Simulation summary

Task: estimate the r²SCAN+rVV10 result for NbPd2Se3 in P21/m.
Answer: mean Bader charge (Pd) -0.08 e, mean Bader charge (Nb) 1.60 e and mean Bader charge (Se) -0.48 e